Computed values

At the DFT-r2SCAN level, H5O2F (P2_1, No. 4) shows a density of 1.36 g/cm³, an energy above competing phases of 18 meV/atom and a cohesive energy of 3.49 eV/atom.